Q: What does r2SCAN+rVV10 give for BiPt2Te3 (P-3m1)?
A: The electrons per atom (filled shells, Bi 6s) is 1.9, the band centre from the Fermi level (filled shells, Bi 6s) is -10.95 eV, the electrons per atom (filled shells, Bi 6p) is 3.1, the band centre from the Fermi level (filled shells, Bi 6p) is -3.08 eV, the electrons per atom (filled shells, Pt 5d) is 8.9 and the band centre from the Fermi level (filled shells, Pt 5d) is -4.00 eV.

Q: What does DFT-r2SCAN give for LaMg2InGa (I4mm)?
A: The plasma frequency is 3.49 eV, the rms Fermi velocity is 6.20 ×10⁵ m/s, the resistivity times mean free path is 27.0 ×10⁻¹⁶ Ω m², the lowest plasma frequency is 2.61 eV, the highest plasma frequency is 3.86 eV and the resistivity times mean free path along best axis is 23.6 ×10⁻¹⁶ Ω m².

Task: estimate the GW (G₀W₀@HSE06) result for Ge2H6O2S (Cmcm) (-0.75% uniaxial strain along [010]).
Answer: calculated smallest direct gap 5.787 eV

Task: estimate the PBEsol+DMFT at 600 K with a fixed double counting result for NbFeGe (P4/nmm) (double counting: fixed, bands: pbesol, kelvin: 600).
Answer: magnetic ions' share of the states at the poorer edge of the gap by DMFT, taken as 0 if there is no gap or a wide band sets it 0.00 %

Task: estimate the DFT-PBEsol result for Ta9Sn2Pb (C2/m) (-3.6% biaxial strain in the (100) plane).
Answer: calculated band gap 0.00 eV

Task: estimate the r2SCAN+rVV10 result for a film of rhombohedral Al2O3 (01-12) on KCl (100).
Answer: work of separation 0.425 J/m², shortest distance across 2.46 Å and interface dipole 1.63 eV

Q: What does r2SCAN+U give for SrCo(SO4)2 (R-3)?
A: The shear modulus is 39.7 GPa, the Young's modulus is 99.6 GPa, the Poisson ratio is 0.25, the density is 3.99 g/cm³, the hydrostatic bulk modulus is 65.8 GPa and the universal anisotropy index is 0.43.

Task: estimate the r2SCAN+rVV10 result for BaAu2GeSe2S2 (C2) (at 600 K).
Answer: lattice thermal conductivity within one 100 nm grain (a) 0.58 W/(m K), lattice thermal conductivity within one 100 nm grain (b) 0.27 W/(m K) and lattice thermal conductivity within one 100 nm grain (c) 0.80 W/(m K)

Task: estimate the DFT-r2SCAN result for the (100) surface of Ca4Al2Si2O11 (C2) (ending in half a plane of O over Ca).
Answer: outer atoms move out from slab middle (O) -0.26 Å

Q: What does HSE06 + spin-orbit coupling give for electron transport in K3SbSe4 (R3c)?
A: The highest power factor over relaxation time (300 K) is 3.3 ×10¹⁰ W/(m K² s), the highest power factor over relaxation time (600 K) is 8.1 ×10¹⁰ W/(m K² s) and the highest power factor over relaxation time (900 K) is 12 ×10¹⁰ W/(m K² s).

Q: What does r2SCAN+rVV10 with HSE06 band edges give for Ca on the Y site in YMgAlSe4 (Imma) (remark: further charges may be stable)?
A: The transition level above valence band (0/-1) is 0.37 eV and the transition level below conduction band (0/-1) is 1.03 eV.

Task: estimate the DFT-r2SCAN result for Ho3CuGeS7 (P63) (remark: 4f levels left out).
Answer: gap slope with pressure 30.2 meV/GPa, calculated gap slope with log volume -1.93 eV, calculated least direct gap slope with log volume -1.95 eV and hydrostatic bulk modulus 63.9 GPa

Q: What does DFT-r2SCAN give for SrCaPtAg (Amm2)?
A: The colour CIELAB (L*) is 75, the colour CIELAB (a*) is 3, the colour CIELAB (b*) is 4 and the colour CIELAB (C*) is 5.

Q: What does DFT-r2SCAN give for MnRhGa (P63/mmc)?
A: The formation energy is -0.54 eV/atom.

Q: What does DFT-r2SCAN give for CdHgZn2Te4 (P3m1)?
A: The lowest optical phonon at the zone centre (negative if imaginary) is 19.93 cm⁻¹.

Task: estimate the PET-OMat-S (machine-learned potential) result for In3AlBi4 (P-4m2).
Answer: elastic constant C44 21.04 GPa, Poisson's ratio (Hill average) 0.296, longitudinal speed of sound in a polycrystal 2.849 km/s, transverse speed of sound in a polycrystal 1.532 km/s and elastic Debye temperature 150.8 K

Task: estimate the DFT-r2SCAN result for Pb4Ga4GeS12 (P-421c).
Answer: hole mass (in the ab plane) 18 m_e and hole mass (along c) 3.7 m_e

Q: What does r2SCAN shifted to the HSE06 gap give for Rb2SOF4 (Cmcm)?
A: The refractive index at long wavelengths is 1.57, the electronic permittivity is 2.46, the refractive index at 589 nm is 1.59, the birefringence at long wavelengths is 0.109, the birefringence at 589 nm is 0.119 and the Abbe number is 47.

Q: What does DFT-r2SCAN give for a neutral vacant Co site in Fe4CoAl2 (R-3m) (Co-rich)?
A: The formation energy is 1.51 eV.

Q: What does AM05 give for Mn2Co3RuSn2 (Fmmm)?
A: The calculated band gap is 0.00 eV.

Task: estimate the DFT-r2SCAN result for TmCuS2 (Pnma).
Answer: highest phonon frequency 374 cm-1, highest longitudinal phonon frequency at gamma 374 cm-1, mean phonon frequency 178 cm-1, Debye temperature of the mean phonon frequency 341 K, widest phonon gap 45 cm-1 and zero point energy 33.1 meV/atom

Q: What does r2SCAN+U give for SrMnSbO6 (P312) (at 600 K)?
A: The median free path (heat carriers) is 6.6 nm, the median speed (heat carriers) is 2.5 km/s and the median lifetime (heat carriers) is 2.5 ps.

Task: estimate the r2SCAN+U+rVV10 result for KBiCrCl6 (C2/c).
Answer: mean Bader charge (K) 0.87 e, mean Bader charge (Bi) 1.76 e, mean Bader charge (Cr) 1.40 e and mean Bader charge (Cl) -0.67 e

Q: What does DFT-r2SCAN give for YbCdTiSbO7 (Imma)?
A: The volume is 12.0 Å³/atom.